Crystal & Space group & Case & Theory & Result \\
\hline
cobalt nickel tin germanide Co₂Ni₂SnGe & Pmc2₁ & - & PBEsol+DMFT & electronic specific heat coefficient C_el/T 20.652 mJ/(mol K²) \\
palladium platinum selenide PdPt₄Se₈ & R-3m & - & r²SCAN & hull distance 57 meV/atom; atomisation energy per atom 4.00 eV/atom; density of states at the Fermi energy 0.16 per eV per atom; γ_band 4.9 mJ/(mol K²); density 8.62 g/cc; DFT+SOC formation energy -0.372 eV/atom \\
cesium cobalt phosphide CsCo₂P₂ & I4/mmm & (100) facet, 5.5 Å thin film & PBEsol+DMFT & electronic specific heat coefficient C_el/T 14.965 mJ/(mol K²) \\
LaRhAs & P63/mmc & - & PBEsol+DMFT & electronic specific heat coefficient C_el/T 7.035 mJ/(mol K²) \\
BaAgSeF & P4/nmm & - & r²SCAN & lattice vibrational entropy at 50 K 29.2 J/(mol K); lattice vibrational entropy at 100 K 71.2 J/(mol K); lattice vibrational entropy at 200 K 129.6 J/(mol K); lattice vibrational entropy at 298 K 166.8 J/(mol K); lattice vibrational entropy at 600 K 235.2 J/(mol K); lattice vibrational entropy at 1000 K 286.0 J/(mol K) \\
intermetallic Y₃PtAl₅ & P-62m & - & r²SCAN & hull distance 0.0 meV/atom; atomisation energy per atom 4.80 eV/atom; density of states at the Fermi energy 0.27 per eV per atom; γ_band 5.67 mJ/(mol K²); density 5.35 g/cc; DFT+SOC formation energy -0.802 eV/atom \\
intermetallic UCo₅ & R-3m & - & r²SCAN & hull distance 35 meV/atom; atomisation energy per atom 4.87 eV/atom; density of states at the Fermi energy 0.85 per eV per atom; γ_band 11.94 mJ/(mol K²); density 11.23 g/cc; DFT+SOC formation energy -0.044 eV/atom \\
Ta4H3 & I-43d & - & r²SCAN, harmonic & upper-to-lower edge frequency ratio of the lowest phonon band gap (r2SCAN, 1 if no gap) 5.58; zero-point energy (ZPE) calculated with r2SCAN 120.4 meV/atom; r2SCAN vibrational entropy at 298 K 147.7 J/(mol K) \\